Calculated properties

Within r2SCAN+rVV10, Pmn21 WTe2(001) on F-43m AlAs(110) is found to have a shortest distance across of 3.58 Å and an interface dipole of -0.04 eV. Within r2SCAN+rVV10, P6$_3$/mmc Ti$_3$SiC$_2$(0001)/P6$_3$/mmc Ru(0001) is found to have a shortest distance across of 2.51 Å. P4/mcc TaTe$_4$(100)/Pnma CaSc$_2$O$_4$(001) was studied in r2SCAN+rVV10, where its shortest distance across equals 2.14 Å and its interface dipole equals 0.64 eV. Within r2SCAN+rVV10, P63/mmc PtSn(10-11) on F-43m ZnTe(100) is found to have a shortest distance across of 2.50 Å and an interface dipole of 0.668 eV.